Computed values

Task: estimate the r2SCAN+rVV10 result for NaCuAl2Te4 (C2/m).
Answer: max. AOFM for longitudinal acoustic waves 224.05 10⁻¹⁵ s³/kg, max. Brillouin FOM (n⁷p²/ρv) 1865.8 10⁻⁹ m² s/kg, orientation-averaged dn/dp 38.11 10⁻³ per GPa and maximum stress-optic constant C 109.4 per TPa

Task: estimate the r2SCAN+rVV10 result for Lu4Zr3O12 (P-1, No. 2).
Answer: max. AOFM for longitudinal acoustic waves 0.71 10⁻¹⁵ s³/kg, max. Brillouin FOM (n⁷p²/ρv) 89.0 10⁻⁹ m² s/kg, orientation-averaged dn/dp 1.32 10⁻³ per GPa and maximum stress-optic constant C 6.38 per TPa